Computed values

1. Th4Sb2AsP in P2/m: r2SCAN+rVV10 energy above hull 0.0 meV/atom, cohesive energy 6.09 eV/atom, states at Fermi level 0.41 per eV per atom, unenhanced Sommerfeld coefficient 7.68 mJ/(mol K²), density 9.18 g/cm³, formation energy with spin-orbit coupling -1.387 eV/atom
2. η-Ti₃N₂: PBEsol+DMFT electronic heat capacity coefficient γ 9.150 mJ/(mol K²)